rhombohedral ordered In$_{0.6}$Al$_{0.4}$As in R3m by PET-MAD-S 1.6 (machine-learned potential) => unit cell volume (hexagonal axes, 30 atoms) 784.2 Å³, volume per atom 26.14 Å³
orthorhombic AsBa$_{2}$CdP in Cmc2$_{1}$ by r2SCAN+rVV10 => cell volume (20 atoms) 625.4 Å³, volume per atom 31.27 Å³